triclinic FeCo₇Ir₂ in P-1 by r²SCAN -> net magnetization 1.72 T, Fermi-level spin polarization -57 %
triclinic C₁₀H₂₄Cl₃CuN in P-1 by r2SCAN+rVV10 -> net magnetization 0.033 T
tetragonal ZrNiRh₂ in P4/mmm by r²SCAN -> net magnetization 0.20 T, Fermi-level spin polarization -12 %
CaRhAsO6 in P-31c by r²SCAN -> net magnetization 0.21 T, Fermi-level spin polarization -100 %